First-principles data

crystal & symmetry & theory & largest altermagnetic splitting [eV] & mean altermagnetic splitting [eV] & lead of the best altermagnetic order over the best other [meV per magnetic atom] \\
\hline
Mo2O5 & C2/c, #15 & r²SCAN+U & 0.85 & 0.263 & 0.5 \\